Computed values

| Compound | Space group | Method | Result |
|---|---|---|---|
| In1 O3 Sb1 | R3m, rhombohedral | MACE-MPA-0 (machine-learned potential) | volume of the conventional unit cell (hexagonal axes, Z = 3) 248.4 Å³ |
| Ag2 Ga1 La1 S4 | I-4, tetragonal | HSE12s | unit-cell volume (16 atoms) 408.3 Å³ |
| LaIrNi2 | R3m | PET-OMat-S (machine-learned potential) | volume of the unit cell (hexagonal axes) 228.7 Å³; number of formula units Z 3 |
| Be6 Cd27 Ga2 S35 | P1, triclinic | r2SCANh | conventional cell volume (Z = 1) 1597 Å³ |